DFT results

Formula, Symmetry, System, Method, Result
wurtzite Si₀.₅Ge₀.₅, -, +3.6% (0001) biaxial strain, PBEsol, atomic volume 22.5 Å³ per atom
BaAc2Si2O8, R-3m, -, PBE, density 6.95 g/cm3; formation energy with respect to competing phases 41 meV per atom; cohesive energy Ec 6.47 eV/atom